First-principles data

Zn2Au2La3Ge4 [Immm, No. 71] | r2SCAN | cell volume V (22 atoms) 485.1 Å³
tremolite (Ca2Mg5Si8O24H2) | LDA | unit cell volume 874.9 Å³ | number of formula units Z 2 | volume per atom 10.67 Å³
GaInSe2 [P3m1, No. 156] | PET-OMat-S+D3(BJ) (machine-learned potential) | cell volume (8 atoms) 214.5 Å³
ScInSe2 [R3m] | r2SCAN | cell volume (hexagonal axes) 306.8 Å³ | number of formula units Z 3
LaCl3 (lanthanum trichloride) [Fm-3m, No. 225] | PBEsol | unit cell volume 342.6 Å³ | number of formula units Z 4 | volume per atom 21.41 Å³
Ce2HfO6 [P-3m1] | BLYP+U | volume of the conventional unit cell 119.9 Å³ | number of formula units Z 1
Co2TaMg [P4/mmm, No. 123] | r2SCAN | volume of the unit cell 58.24 Å³ | number of formula units Z 1
NpPb2K3S6 [C2/m, No. 12] | r2SCAN+rVV10 | volume of the unit cell 652.3 Å³ | number of atoms in the cell 24